Computed values

When Al₆SbAs₄P in Cm is calculated with r2SCAN, the unit cell volume is 563.0 Å³ and the number of formula units Z is 2.

We ran PBEsol on K₄Mg₂SnSi in Amm2 and found that its unit cell volume is 572.5 Å³ and its number of formula units Z is 2.

When MgAg₂SnS₄ in P4̄2m is calculated with SOGGA, the unit cell volume is 183.3 Å³, the number of atoms in the cell is 8 and the volume per atom is 22.92 Å³.

When Ba₃La₆CoCu₂ in P3̄1m is calculated with HSE06, the unit cell volume (Z = 1) is 483.7 Å³.

When CaMgAgAu in Cm is calculated with HSE06, the unit cell volume is 184.1 Å³ and the number of atoms in the cell is 8.

When PtCu in P2₁3 is calculated with HSE06, the unit cell volume (Z = 4) is 111.4 Å³ and the volume per atom is 13.92 Å³.

We ran r2SCAN on Sr₃VO₆ in P1̄ and found that its unit cell volume is 618.8 Å³, its number of formula units Z is 4 and its volume per atom is 15.47 Å³.

We ran r2SCAN on Zr₂Ta₂Rh in I4/mmm and found that its unit cell volume is 186.9 Å³ and its number of formula units Z is 2.

We ran HSE06 on CaIn₂Pb in P4/mmm and found that its unit cell volume (4 atoms) is 109.3 Å³ and its volume per atom is 27.33 Å³.

When Lu₄Hf₃O₁₂ in P1̄ is calculated with SevenNet-l3i5 (machine-learned potential), the unit cell volume is 241.4 Å³ and the number of atoms in the cell is 19.

We ran r2SCAN on CuPdO₂ in Pmmm and found that its unit cell volume (Z = 1) is 46.68 Å³.

When TaVP₂ in P4/mmm is calculated with PBEsol (remark: not the ground state), the unit cell volume is 59.67 Å³, the number of atoms in the cell is 4 and the volume per atom is 14.92 Å³.